Calculated properties

Q: What does r2SCAN+rVV10 give for antiperovskite Ba3SnO (Pm-3m)?
A: The σ_abs/V for a small spherical nanoparticle in water at λ = 400–700 nm is 19 μm²/μm³ and the σ_abs/V for a small spherical nanoparticle in water at λ = 700–1350 nm is 5.5 μm²/μm³.

Task: estimate the r²SCAN result for Sc4ZrCo5 (P4/mmm).
Answer: σ_abs/V for a small spherical nanoparticle in water at λ = 400–700 nm 11 μm²/μm³ and σ_abs/V for a small spherical nanoparticle in water at λ = 700–1350 nm 7.1 μm²/μm³

Task: estimate the r²SCAN result for Sc2NiPt2Zn (Ibam).
Answer: σ_abs/V for a small spherical nanoparticle in water at λ = 400–700 nm 15 μm²/μm³ and σ_abs/V for a small spherical nanoparticle in water at λ = 700–1350 nm 4.3 μm²/μm³

Q: What does r²SCAN give for La2PdAu3Ge4 (P-4m2)?
A: The σ_abs/V for a small spherical nanoparticle in water at λ = 400–700 nm is 17 μm²/μm³ and the σ_abs/V for a small spherical nanoparticle in water at λ = 700–1350 nm is 6.8 μm²/μm³.

Task: estimate the r²SCAN result for Sc3ZrP4 (Cmmm).
Answer: σ_abs/V for a small spherical nanoparticle in water at λ = 400–700 nm 13 μm²/μm³ and σ_abs/V for a small spherical nanoparticle in water at λ = 700–1350 nm 8.8 μm²/μm³

Q: What does r²SCAN give for C15 CaIr2 (Fd-3m)?
A: The σ_abs/V for a small spherical nanoparticle in water at λ = 400–700 nm is 9.3 μm²/μm³ and the σ_abs/V for a small spherical nanoparticle in water at λ = 700–1350 nm is 2.4 μm²/μm³.

Task: estimate the r²SCAN result for NbWSi (Pnma).
Answer: σ_abs/V for a small spherical nanoparticle in water at λ = 400–700 nm 12 μm²/μm³ and σ_abs/V for a small spherical nanoparticle in water at λ = 700–1350 nm 5.0 μm²/μm³

Q: What does r²SCAN give for Sc2ZrGa2 (P4/mbm)?
A: The σ_abs/V for a small spherical nanoparticle in water at λ = 400–700 nm is 19 μm²/μm³ and the σ_abs/V for a small spherical nanoparticle in water at λ = 700–1350 nm is 6.5 μm²/μm³.

Task: estimate the r2SCAN+rVV10 result for Ag2CuSnSe3S (Cm).
Answer: σ_abs/V for a small spherical nanoparticle in water at λ = 400–700 nm 11 μm²/μm³ and σ_abs/V for a small spherical nanoparticle in water at λ = 700–1350 nm 12 μm²/μm³

Q: What does r²SCAN give for Pd3Ga2S2 (R-3m)?
A: The σ_abs/V for a small spherical nanoparticle in water at λ = 400–700 nm is 20 μm²/μm³ and the σ_abs/V for a small spherical nanoparticle in water at λ = 700–1350 nm is 8.2 μm²/μm³.

Q: What does r²SCAN give for ScAg2Ga2 (R-3m)?
A: The σ_abs/V for a small spherical nanoparticle in water at λ = 400–700 nm is 16 μm²/μm³ and the σ_abs/V for a small spherical nanoparticle in water at λ = 700–1350 nm is 4.5 μm²/μm³.

Task: estimate the r²SCAN result for Ag2CuIn (I-4m2).
Answer: σ_abs/V for a small spherical nanoparticle in water at λ = 400–700 nm 21 μm²/μm³ and σ_abs/V for a small spherical nanoparticle in water at λ = 700–1350 nm 1.8 μm²/μm³

Task: estimate the r²SCAN result for Hf3TaGa2 (Fmm2).
Answer: σ_abs/V for a small spherical nanoparticle in water at λ = 400–700 nm 14 μm²/μm³ and σ_abs/V for a small spherical nanoparticle in water at λ = 700–1350 nm 6.0 μm²/μm³

Q: What does r²SCAN give for SrMg2Pt2 (I4/mmm)?
A: The σ_abs/V for a small spherical nanoparticle in water at λ = 400–700 nm is 20 μm²/μm³ and the σ_abs/V for a small spherical nanoparticle in water at λ = 700–1350 nm is 8.0 μm²/μm³.

Q: What does r²SCAN give for MnRh4In3 (P4/mmm)?
A: The σ_abs/V for a small spherical nanoparticle in water at λ = 400–700 nm is 16 μm²/μm³ and the σ_abs/V for a small spherical nanoparticle in water at λ = 700–1350 nm is 5.6 μm²/μm³.

Task: estimate the r²SCAN result for Sr2HoReO6 (Fm-3m).
Answer: σ_abs/V for a small spherical nanoparticle in water at λ = 400–700 nm 0.15 μm²/μm³ and σ_abs/V for a small spherical nanoparticle in water at λ = 700–1350 nm 1.9 μm²/μm³

Q: What does r²SCAN give for Ti2IrAu (P4/mmm)?
A: The σ_abs/V for a small spherical nanoparticle in water at λ = 400–700 nm is 14 μm²/μm³ and the σ_abs/V for a small spherical nanoparticle in water at λ = 700–1350 nm is 5.5 μm²/μm³.

Task: estimate the r²SCAN result for Ta4Cr3 (P6/mmm).
Answer: σ_abs/V for a small spherical nanoparticle in water at λ = 400–700 nm 9.2 μm²/μm³ and σ_abs/V for a small spherical nanoparticle in water at λ = 700–1350 nm 3.1 μm²/μm³

Task: estimate the r²SCAN result for Sc4SeS2 (R-3m).
Answer: σ_abs/V for a small spherical nanoparticle in water at λ = 400–700 nm 31 μm²/μm³ and σ_abs/V for a small spherical nanoparticle in water at λ = 700–1350 nm 7.2 μm²/μm³

Q: What does r²SCAN give for Pt12Cu3Ga (P4/mmm)?
A: The σ_abs/V for a small spherical nanoparticle in water at λ = 400–700 nm is 15 μm²/μm³ and the σ_abs/V for a small spherical nanoparticle in water at λ = 700–1350 nm is 2.6 μm²/μm³.

Task: estimate the r²SCAN result for YGa2Al (Cmcm).
Answer: σ_abs/V for a small spherical nanoparticle in water at λ = 400–700 nm 9.5 μm²/μm³ and σ_abs/V for a small spherical nanoparticle in water at λ = 700–1350 nm 3.3 μm²/μm³

Q: What does r²SCAN give for CuAu2 (I4/mmm)?
A: The σ_abs/V for a small spherical nanoparticle in water at λ = 400–700 nm is 30 μm²/μm³ and the σ_abs/V for a small spherical nanoparticle in water at λ = 700–1350 nm is 1.4 μm²/μm³.

Q: What does r²SCAN give for ErHg2 (P6/mmm)?
A: The σ_abs/V for a small spherical nanoparticle in water at λ = 400–700 nm is 19 μm²/μm³ and the σ_abs/V for a small spherical nanoparticle in water at λ = 700–1350 nm is 5.7 μm²/μm³.

Q: What does r²SCAN give for BaPdGaGe2 (I-4m2)?
A: The σ_abs/V for a small spherical nanoparticle in water at λ = 400–700 nm is 17 μm²/μm³ and the σ_abs/V for a small spherical nanoparticle in water at λ = 700–1350 nm is 5.1 μm²/μm³.